DFT results

formula & space group & case & theory & surface semi-local DFT ionization potential (IP) [eV] & surface semilocal EA [eV] \\
\hline
silver metaborate (AgBO2) & No. 122 & (110)-oriented surface & r2SCAN+rVV10 & 6.00 & 4.27 \\
cadmium chloride hydroxide (Cd(OH)Cl) & No. 160 & (11-20)-oriented surface, against: Si & r2SCAN+rVV10 & 7.33 & 4.26 \\